DFT results

Within r²SCAN, monoclinic Tl3RuBr2F6 (C2/m, no. 12) is found to have an energy above hull of 77 meV/atom, a cohesive energy of 3.37 eV/atom, a states at Fermi level of 0.20 per eV per atom, an unenhanced Sommerfeld coefficient of 5.6 mJ/(mol K²), a density of 5.51 g/cm³ and a formation energy with spin-orbit coupling of -1.619 eV/atom.
hexagonal ThCu2 (P6/mmm, no. 191) was studied in r²SCAN, where its energy above hull equals 0.0 meV/atom, its cohesive energy equals 4.76 eV/atom, its states at Fermi level equals 0.61 per eV per atom, its unenhanced Sommerfeld coefficient equals 4.32 mJ/(mol K²), its density equals 10.36 g/cm³ and its formation energy with spin-orbit coupling equals -0.196 eV/atom.
Mg2Pt4In3 (Cmce) was studied in r²SCAN, where its energy above hull equals 153 meV/atom, its cohesive energy equals 4.30 eV/atom, its states at Fermi level equals 0.31 per eV per atom, its unenhanced Sommerfeld coefficient equals 6.57 mJ/(mol K²), its density equals 11.28 g/cm³ and its formation energy with spin-orbit coupling equals -0.564 eV/atom.
Sc2SiS (R-3m) was studied in r²SCAN, where its energy above hull equals 81 meV/atom, its cohesive energy equals 5.34 eV/atom, its states at Fermi level equals 0.24 per eV per atom, its unenhanced Sommerfeld coefficient equals 2.20 mJ/(mol K²) and its density equals 3.24 g/cm³.
Within r²SCAN, orthorhombic Ta3RuN (Cmcm, no. 63) is found to have an energy above hull of 79 meV/atom, a cohesive energy of 7.70 eV/atom, a states at Fermi level of 0.57 per eV per atom, an unenhanced Sommerfeld coefficient of 6.65 mJ/(mol K²), a density of 15.12 g/cm³ and a formation energy with spin-orbit coupling of -0.720 eV/atom.
Within r²SCAN, tetragonal Zr3Pd2Cu (P4/mmm, no. 123) is found to have an energy above hull of 85 meV/atom, a cohesive energy of 5.29 eV/atom, a states at Fermi level of 1.05 per eV per atom, an unenhanced Sommerfeld coefficient of 14.82 mJ/(mol K²) and a density of 8.41 g/cm³.
orthorhombic DyCo2In (Pmma, no. 51) was studied in r²SCAN, where its energy above hull equals 9 meV/atom, its states at Fermi level equals 0.55 per eV per atom, its unenhanced Sommerfeld coefficient equals 5.20 mJ/(mol K²), its density equals 9.12 g/cm³ and its net moment without 4f moments equals 0.00 μB per formula unit.
Within r²SCAN, tetragonal TaNbIn (I4mm, no. 107) is found to have an energy above hull of 85 meV/atom, a cohesive energy of 5.59 eV/atom, a states at Fermi level of 0.65 per eV per atom, an unenhanced Sommerfeld coefficient of 4.62 mJ/(mol K²), a density of 11.18 g/cm³ and a formation energy with spin-orbit coupling of 0.003 eV/atom.